DFT results

Within r2SCAN meta-GGA, the Ca-Zn-Ga compound CaZn4Ga3 (P4/mmm, #123) is found to have an occupation n_3d per Zn atom of 10, a centre of gravity of the occupied Zn 3d states with respect to the Fermi energy of -7.54 eV, an occupation n_4s per Ga atom of 1.5, a centre of gravity of the occupied Ga 4s states with respect to the Fermi energy of -6.74 eV, an occupation n_4p per Ga atom of 3.3 and a centre of gravity of the occupied Ga 4p states with respect to the Fermi energy of -2.80 eV.

Na2NiRhO4 (sodium nickel rhodium oxide) (P2/m, #10) was studied in r2SCAN+U, where its ΔEf equals -1.44 eV per atom.

Within r2SCAN+rVV10, NbPd3(112) (I4/mmm) covered by Cu3Al(001) (Pmmn) is found to have a W_sep of 3.57 J m⁻², a shortest film–substrate distance of 2.45 Å and a contact potential difference of -0.52 eV.

Within r2SCAN meta-GGA, Cs2AuCuSe2 (C2/m) is found to have a conduction-band effective mass of 0.40 mₑ.